Simulation summary

According to DFT (r2SCAN), Ti3RhGa2 (space group P4/mmm) (remark: metallic, and in good metals electrons carry most of the heat) has a K/G of 2.02, a compressional wave velocity of 5.81 km/s, a shear-wave speed c_s of 3.17 km/s, a mean sound velocity v_m of 3.54 km/s, a Debye temperature θ_D of 424 K and a minimum lattice contribution to the thermal conductivity of 1.1 W/m·K.
At the DFT (r2SCAN) level, BaLaAuSi3 (space group Fmmm) (remark: metallic, and in good metals electrons carry most of the heat) shows a K/G of 1.55, a compressional wave velocity of 4.69 km/s, a shear-wave speed c_s of 2.77 km/s, a mean sound velocity v_m of 3.06 km/s, a Debye temperature θ_D of 316 K and a minimum lattice contribution to the thermal conductivity of 0.68 W/m·K.
At the r2SCAN+rVV10 level, Sr2RhP (space group R3m) (remark: metallic, and in good metals electrons carry most of the heat) shows a K/G of 2.92, a compressional wave velocity of 3.36 km/s, a shear-wave speed c_s of 1.63 km/s, a mean sound velocity v_m of 1.83 km/s, a Debye temperature θ_D of 175 K and a minimum lattice contribution to the thermal conductivity of 0.38 W/m·K.
At the r2SCAN+rVV10 level, Ba3TaP3O (space group Pnma) shows a K/G of 2.52, a compressional wave velocity of 3.80 km/s, a shear-wave speed c_s of 1.94 km/s, a mean sound velocity v_m of 2.17 km/s, a Debye temperature θ_D of 208 K and a minimum lattice contribution to the thermal conductivity of 0.44 W/m·K.
According to r2SCAN+U, CuNiF4 (space group P21/c) has a K/G of 2.90, a compressional wave velocity of 5.83 km/s, a shear-wave speed c_s of 2.83 km/s, a mean sound velocity v_m of 3.18 km/s, a Debye temperature θ_D of 424 K and a minimum lattice contribution to the thermal conductivity of 1.3 W/m·K.
According to DFT (r2SCAN), Ti8Au2C3N3 (space group P-3m1) (remark: metallic, and in good metals electrons carry most of the heat) has a K/G of 1.83, a compressional wave velocity of 7.02 km/s, a shear-wave speed c_s of 3.95 km/s, a mean sound velocity v_m of 4.40 km/s, a Debye temperature θ_D of 577 K and a minimum lattice contribution to the thermal conductivity of 1.6 W/m·K.
At the DFT (r2SCAN) level, YSc2Ir3 (space group P4/mmm) (remark: metallic, and in good metals electrons carry most of the heat) shows a K/G of 2.59, a compressional wave velocity of 4.58 km/s, a shear-wave speed c_s of 2.31 km/s, a mean sound velocity v_m of 2.59 km/s, a Debye temperature θ_D of 296 K and a minimum lattice contribution to the thermal conductivity of 0.76 W/m·K.
At the r2SCAN+U level, brownmillerite Sr2Fe2O5 (space group Pbcm) shows a K/G of 2.24, a compressional wave velocity of 6.40 km/s, a shear-wave speed c_s of 3.39 km/s, a mean sound velocity v_m of 3.79 km/s, a Debye temperature θ_D of 472 K and a minimum lattice contribution to the thermal conductivity of 1.3 W/m·K.
According to r2SCAN+rVV10, CaGeSe2 (space group Pmn21) has a K/G of 1.59, a compressional wave velocity of 4.46 km/s, a shear-wave speed c_s of 2.61 km/s, a mean sound velocity v_m of 2.89 km/s, a Debye temperature θ_D of 296 K and a minimum lattice contribution to the thermal conductivity of 0.64 W/m·K.
At the DFT (r2SCAN) level, Ca2ZnRhO6 (space group P21/c) shows a K/G of 2.47, a compressional wave velocity of 6.80 km/s, a shear-wave speed c_s of 3.49 km/s, a mean sound velocity v_m of 3.91 km/s, a Debye temperature θ_D of 516 K and a minimum lattice contribution to the thermal conductivity of 1.5 W/m·K.
Experiment gives CaO (Fm-3m) a transverse speed of sound of 4.92 km/s (298 K). Experiment gives CaO (lime, Fm-3m) a Debye temperature of 654 K (polycrystal, 298 K, from elastic constants, 98% dense). Experiment gives CaO (rock salt, Fm-3m) a longitudinal speed of sound of 8.155 km/s (298 K, Hill average of single-crystal constants, ultrasonic pulse). According to DFT (r2SCAN), CaO (space group P63/mmc) has a K/G of 2.60, a compressional wave velocity of 7.07 km/s, a shear-wave speed c_s of 3.56 km/s, a mean sound velocity v_m of 4.00 km/s, a Debye temperature θ_D of 469 K and a minimum lattice contribution to the thermal conductivity of 1.2 W/m·K.
At the DFT (r2SCAN) level, LaMgAg4In2 (space group R-3m) (remark: metallic, and in good metals electrons carry most of the heat) shows a K/G of 3.15, a compressional wave velocity of 3.56 km/s, a shear-wave speed c_s of 1.68 km/s, a mean sound velocity v_m of 1.89 km/s, a Debye temperature θ_D of 202 K and a minimum lattice contribution to the thermal conductivity of 0.49 W/m·K.
At the DFT (r2SCAN) level, Hf7SiO16 (space group P-1) shows a K/G of 2.07, a compressional wave velocity of 5.34 km/s, a shear-wave speed c_s of 2.89 km/s, a mean sound velocity v_m of 3.23 km/s, a Debye temperature θ_D of 429 K and a minimum lattice contribution to the thermal conductivity of 1.2 W/m·K.
At the r2SCAN+rVV10 level, Ba3As2S8 (space group R-3m) shows a K/G of 2.13, a compressional wave velocity of 4.20 km/s, a shear-wave speed c_s of 2.26 km/s, a mean sound velocity v_m of 2.52 km/s, a Debye temperature θ_D of 252 K and a minimum lattice contribution to the thermal conductivity of 0.55 W/m·K.
At the r2SCAN+U+rVV10 level, Mn4(C2O4)(PO4)2·2H2O (space group P21/c) shows a K/G of 2.89, a compressional wave velocity of 5.75 km/s, a shear-wave speed c_s of 2.80 km/s, a mean sound velocity v_m of 3.14 km/s, a Debye temperature θ_D of 415 K and a minimum lattice contribution to the thermal conductivity of 1.2 W/m·K.
At the DFT (r2SCAN) level, BaRh2(SeO3)4 (space group P2/c) shows a K/G of 2.13, a compressional wave velocity of 4.43 km/s, a shear-wave speed c_s of 2.38 km/s, a mean sound velocity v_m of 2.66 km/s, a Debye temperature θ_D of 324 K and a minimum lattice contribution to the thermal conductivity of 0.86 W/m·K.